DFT results

CaLa2RhS4O2 (space group P-1)
functional: PBEsol+DMFT
Sommerfeld parameter γ: 7.56 mJ/(mol K²)

Heusler NbCo2Al (space group Fm-3m)
functional: PBEsol+DMFT
Sommerfeld parameter γ: 27.368 mJ/(mol K²)

Cs3BiO3 (space group P2_13)
functional: r2SCAN+rVV10
S_vib at 50 K: 60.2 J/(mol K)
S_vib at 100 K: 130.2 J/(mol K)
S_vib at 200 K: 222.6 J/(mol K)
S_vib at 298 K: 283.5 J/(mol K)
S_vib at 600 K: 399.0 J/(mol K)
S_vib at 1000 K: 486.5 J/(mol K)

Pd2PtAu (space group P4/mmm)
functional: PBEsol+DMFT
Sommerfeld parameter γ: 15.536 mJ/(mol K²)

NaW2O2Cl6 (space group Imm2)
functional: r2SCAN+U+rVV10
E_above_hull: 17 meV/atom
electronic density of states at the Fermi level N(EF): 0.07 per eV per atom
bare electronic specific heat coefficient γ: 1.9 mJ/(mol K²)
D_calc: 4.53 g/cc
DOS(EF) (with SOC): 0.08 per eV per atom

perovskite GdGaO3
functional: harmonic phonons in HSE06 (as a correction to r2SCAN's, with PBEsol's Born charges)
vibrational entropy at 298 K (HSE06): 102.0 J/(mol K)
lattice heat capacity at 298 K from HSE06 harmonic phonons: 98.5 J/(mol K)
upper-to-lower edge frequency ratio of the lowest phonon band gap (HSE06, 1 if no gap): 1.05
HSE06 hybrid-functional frequency of the top Gamma-point mode excluding the LO shift: 685 cm^-1
minimum phonon frequency ω_min from the HSE06 hybrid functional (negative if imaginary, otherwise 0): 0 cm^-1
lowest ω_opt(Γ) from HSE06 (< 0 if imaginary): 89 cm^-1

Rh3PtZn4 (space group R-3m)
functional: DFT-r2SCAN
E_above_hull: 0.0 meV/atom
cohesive energy of the solid: 4.00 eV per atom
electronic density of states at the Fermi level N(EF): 0.37 per eV per atom
bare electronic specific heat coefficient γ: 7.04 mJ/(mol K²)
D_calc: 11.8 g/cc
formation energy with SOC: -0.504 eV per atom

LaY2TiO (space group P4/mmm), on the lattice of LaY2ZrO
functional: PBEsol+DMFT
Sommerfeld parameter γ: 19.925 mJ/(mol K²)

Bi2SiO5 (space group Cmc21)
functional: r2SCAN, harmonic
upper bound over lower bound of the lowest forbidden phonon frequency range (DFT-r2SCAN, 1 if there is none): 1.27
r2SCAN zero-point vibrational energy: 68.2 meV/atom
S_vib(298 K, r2SCAN): 183.2 J/(mol K)

TiNbAl4 (space group Amm2)
functional: PBEsol+DMFT
Sommerfeld parameter γ: 6.612 mJ/(mol K²)

MnFeSn (space group Cmcm)
functional: DFT-r2SCAN
E_above_hull: 130 meV/atom
cohesive energy of the solid: 3.62 eV per atom
electronic density of states at the Fermi level N(EF): 0.45 per eV per atom
bare electronic specific heat coefficient γ: 3.21 mJ/(mol K²)
D_calc: 7.95 g/cc
formation energy with SOC: 0.097 eV per atom

Zr6CP2 (space group C2/m)
functional: DFT-r2SCAN
E_above_hull: 30 meV/atom
cohesive energy of the solid: 6.43 eV per atom
electronic density of states at the Fermi level N(EF): 0.65 per eV per atom
bare electronic specific heat coefficient γ: 13.68 mJ/(mol K²)
D_calc: 6.30 g/cc

glassy Se-Ge (8 at.% Ge, balance Se)
functional: r2SCAN+rVV10
remark: a learned potential made the glass
vibrational contribution to the entropy at 300 K: 5.27 k_B per atom
ZPE: 25.2 meV/atom

alpha-Ti (space group P63/mmc)
functional: PBEsol+DMFT
Sommerfeld parameter γ: 2.547 mJ/(mol K²)
experiment: Sommerfeld coefficient 3.3 mJ/(mol K²) (low temperature)

AgScSnSe4 (space group Imma)
functional: r2SCAN+rVV10
S_vib at 50 K: 42.7 J/(mol K)
S_vib at 100 K: 109.9 J/(mol K)
S_vib at 200 K: 210.0 J/(mol K)
S_vib at 298 K: 275.1 J/(mol K)
S_vib at 600 K: 394.1 J/(mol K)
S_vib at 1000 K: 483.0 J/(mol K)

LaAg3(CN)6·3H2O (space group P63/mcm)
functional: r2SCAN+rVV10
S_vib at 50 K: 82 J/(mol K)
S_vib at 100 K: 202 J/(mol K)
S_vib at 200 K: 410 J/(mol K)
S_vib at 298 K: 570 J/(mol K)
S_vib at 600 K: 895 J/(mol K)
S_vib at 1000 K: 1158 J/(mol K)